Computed values

| formula | symmetry | system | functional | remark | result |
|---|---|---|---|---|---|
| IrPtZn₂ | P4/mmm | - | r2SCAN meta-GGA | - | volume 14 A^3/atom |
| Cu2TlBSe4 | I-4 | - | SevenNet-0 (machine-learned potential) | - | shear sound speed (polycrystalline) 1.422 km/s; Θ_D (elastic) 171.8 K |
| P63/mmc MoTe2(0001) on R3m Sb2TeSe2(0001) | - | - | r2SCAN+rVV10 | - | ideal work of separation (W_sep) 0.282 J/m^2; shortest interatomic distance across the interface 3.80 Å |
| RbAgHCl₃ | C2/m | - | r2SCAN meta-GGA | - | r2SCAN gap without SOC 3.44 eV |
| Sr₂TaO₃N | Immm | - | r2SCAN meta-GGA | - | formation energy per atom -2.7 eV atom⁻¹ |
| Sr₂PbO₄ (strontium orthoplumbate) | Pbam | holes in the valence band | HSE06 with spin–orbit coupling | - | Seebeck coefficient at 300 K and a carrier concentration of 1e+18 cm⁻³ 673 uV/K; Seebeck coefficient at 300 K and a carrier concentration of 1e+19 cm⁻³ 475 uV/K; Seebeck coefficient at 300 K and a carrier concentration of 1e+20 cm⁻³ 282 uV/K; Seebeck coefficient at 300 K and a carrier concentration of 1e+21 cm⁻³ 111 uV/K |
| Bi₂WO₆ (bismuth tungstate) | Pca2₁ | (120)-oriented surface | r2SCAN meta-GGA | perhaps lowered by a distortion | surface energy per unit area 0.7 J/m^2 |
| K₃LuGe₂O₇ | P6₃/mmc | - | r2SCAN with spin–orbit coupling | - | valence-band spin-splitting energy 0.00 meV; valence-band spin-splitting constant 0.00 eV Å; magnitude of the conduction-band spin splitting 0.00 meV; coefficient α of the linear-in-k spin splitting in the conduction band 0.00 eV Å |